## tetragonal ScMgPd6 in P4/mmm
r2SCAN results
remark: metallic, and in good metals electrons carry most of the heat
electronic thermal conductivity κe at 300 K estimated using the Wiedemann-Franz law: 48 W m⁻¹ K⁻¹
Pugh ratio (K/G): 3.03
longitudinal sound velocity vL: 4.76 km/s
shear-wave speed cs: 2.28 km/s
average speed of sound: 2.56 km/s
Debye temperature: 306 K
glass limit of κ_lat: 0.84 W m⁻¹ K⁻¹

## hexagonal Zr4AuC2Bi in P-6m2
r2SCAN results
DOS(EF): 0.63 per eV per atom

## tetragonal ScPt6Sn in P4/mmm
r2SCAN results
EFG tensor eigenvalue Vzz for Sc: 0.06 ×10²¹ V/m²
ηQ(Sc): 0.00
abs(CQ) for Sc: 0.310 MHz
highest pure quadrupole resonance frequency of scandium: 0.066 MHz
EFG tensor eigenvalue Vzz for Sn: 1.70 ×10²¹ V/m²
ηQ(Sn): 0.00

## rhombohedral Ca3MnAsF5 in R-3m
r2SCAN+U results
shear modulus: 34 GPa
Young modulus: 88 GPa

## trigonal CsKAsF6 in P3m1
r2SCAN results
C33: 8.07 GPa
C44: 9.47 GPa
Poisson's ratio (Voigt–Reuss–Hill average): 0.241
polycrystalline P-wave velocity: 2.517 km/s
speed of sound (shear waves, polycrystal): 1.470 km/s
θD^el: 187.4 K

## AlB2-type ScZn2, -3% (0001) biaxial strain
r2SCAN results
lowest zone-center optical phonon frequency (negative if imaginary): 118.2 1/cm

## cubic RhAsSe in P213
r2SCAN results
square root of the per-axis mean-square displacement (MSD) of Rh at 0 K: 0.031 angstrom
square root of the per-axis mean-square displacement (MSD) of As at 0 K: 0.035 angstrom
square root of the per-axis mean-square displacement (MSD) of Se at 0 K: 0.035 angstrom

## trigonal Be2Cd4SeTe5 in P3m1
PET-OMat-S (machine-learned potential) results
lowest zone-center optical phonon frequency (negative if imaginary): 15.79 1/cm
isotropic average of the lattice thermal conductivity tensor at 300 K: 2.518 W m⁻¹ K⁻¹
lattice thermal conductivity perpendicular to the c axis at 300 K: 2.686 W m⁻¹ K⁻¹
c-axis component of the lattice thermal conductivity tensor at 300 K: 2.180 W m⁻¹ K⁻¹
isotopically pure lattice thermal conductivity κ_pure at 300 K, averaged over x, y and z: 2.558 W m⁻¹ K⁻¹

## trigonal Sc9In3N2 in P-3m1
r2SCAN results
single-crystal elastic constant C11: 178 GPa
single-crystal elastic constant C12: 49.9 GPa
single-crystal elastic constant C13: 44.4 GPa
single-crystal elastic constant C33: 182 GPa
single-crystal elastic constant C44: 47.4 GPa
single-crystal elastic constant C14: -13.4 GPa

## triclinic C8H14CaCl2N6O4 in P-1
r2SCAN+rVV10 results
1s-projected electron count per H site in the occupied bands: 0.5
DOS-weighted average of E − E_VBM over occupied H 1s states: -6.78 eV
3p-projected electron count per Cl site in the occupied bands: 5.7
DOS-weighted average of E − E_VBM over occupied Cl 3p states: -1.10 eV

## tetragonal Hf3Fe2Rh in P4/mmm
r2SCAN results
R at λ = 450 nm: 46 %
R at λ = 550 nm: 48 %
R at λ = 633 nm: 49 %
R at λ = 650 nm: 50 %

## rutile manganese difluoride, (110) surface plane, F termination above Mn2F2, from the bulk band edges
r2SCAN+U results
E_vac − E_CBM: 3.3 eV

## rhombohedral PaHSeI in R3m
r2SCAN+rVV10 results
ε′(633 nm): 7.8
Im(ε) at 633 nm: 0.18

## Na3Li3Mn2(CO3)2(PO4)2 in P1
r2SCAN+U results
volume: 11 Å³/atom

## monoclinic Tl2PdI2Br4 in C2/m
r2SCAN+rVV10 results
minimum palladium–bromine bond distance d_min: 2.49 angstrom
minimum palladium–iodine bond distance d_min: 2.70 angstrom
minimum thallium–bromine bond distance d_min: 3.40 angstrom

## hexagonal LaMgPd in P-62m
r2SCAN results
mean αL (100 K): 12.0 ppm/°C
mean αL (200 K): 14.4 ppm/°C
mean αL (300 K): 15.0 ppm/°C
mean αL (400 K): 15.3 ppm/°C
mean αL (500 K): 15.4 ppm/°C
mean αL (700 K): 15.6 ppm/°C

## Sc3FeAl3Ge2 in P-62m
r2SCAN results
average Sc Bader charge: 1.51 e
average Fe Bader charge: -3.20 e
average Al Bader charge: 1.15 e
average Ge Bader charge: -2.38 e

## tetragonal RhIrIn4 in P4/mmm
r2SCAN results
imaginary part of the interband dielectric function at 3 eV: 7.0
imaginary part of the interband dielectric function at 5 eV: 11

## Mg3VO4 in P2/c, (10-1) surface
r2SCAN+U results
surface energy γ: 1.2 J/m^2

## rhombohedral Ba2PdSn in R3m
r2SCAN+rVV10 results
minimum palladium–tin bond distance d_min: 2.73 angstrom
minimum barium–palladium bond distance d_min: 3.46 angstrom
minimum barium–tin bond distance d_min: 3.46 angstrom

## trigonal SrIrTeO6 in P-31c
r2SCAN results
net magnetization: 0.0 μ_B/atom

## monoclinic Y2W2C3 in C2/m
r2SCAN results
minimum tungsten–carbon bond distance d_min: 2.05 angstrom
minimum yttrium–carbon bond distance d_min: 2.45 angstrom

## AgTl5 in P4/mmm, on the lattice of AgIn5
PET-OMAD-S (machine-learned potential) results
C44: 17.32 GPa
Poisson's ratio (Voigt–Reuss–Hill average): 0.418
polycrystalline P-wave velocity: 2.542 km/s
speed of sound (shear waves, polycrystal): 0.953 km/s
θD^el: 112.2 K

## orthorhombic Y2FeC4 in Ibam
r2SCAN results
mean αL (1000 K): 8.8 ppm/°C
mean αL (1300 K): 8.9 ppm/°C

## BaMg4AgZn2 in R-3m
r2SCAN results
average QTAIM atomic volume of Ba: 34.4 Å3
average QTAIM atomic volume of Mg: 11.5 Å3
average QTAIM atomic volume of Ag: 36.6 Å3
average QTAIM atomic volume of Zn: 38.6 Å3

## Ti4Zn5Al2 in P2/m
r2SCAN results
resistivity–mean free path product along the worst axis: 46.2 ×10⁻¹⁶ Ω m²

## monoclinic Yb2Be2NiSi2O10 in P21/c
r2SCAN+U results
ΔE_hull: 0.0 meV per atom
density ρ: 6.23 g/cm3
DFT+SOC formation energy: -3.080 eV per atom

## Cu3InGa2Te6 in Cm
PBEsol results
polycrystalline P-wave velocity: 3.601 km/s
speed of sound (shear waves, polycrystal): 1.783 km/s
θD^el: 196.8 K

## Cu2MgSiS4 in I-42m
r2SCAN results
maximum phonon frequency: 545 1/cm
frequency of the uppermost LO branch as q → 0: 543 1/cm
average phonon wavenumber: 246 1/cm
Debye temperature ΘD based on the mean phonon frequency ⟨ω⟩: 472 K
maximum phonon gap: 89 1/cm
E_ZPE: 45.8 meV per atom

## orthorhombic Fe2IrPt6 in Fmmm
r2SCAN with spin–orbit coupling results
magnetic anisotropy energy density: 2.90 MJ/m³
magneto-crystalline anisotropy energy E_MCA: 1.2 meV per magnetic atom

## monoclinic CaPbCdO2Br2 in Cm
HSE06 results
density ρ: 5.830 g/cm3
average nearest-neighbor distance: 2.406 angstrom
a-axis lattice constant: 12.39 angstrom
unit-cell parameter b: 3.908 angstrom
c lattice constant: 7.655 angstrom
cell angle beta (conventional cell): 122.1 °

## monoclinic Pb3O(OH)2I2 in C2/m, (100) surface plane, I termination above Pb
r2SCAN results
surface energy γ: 0.2 J/m^2